AM05 gives ZnGeSbP [I212121] (remark: doubtful: it includes the strain energy of another functional's geometry) an E_mix (ref. ZnGeP2 and ZnGeSb2, both I-42d) of 64.72 meV/atom.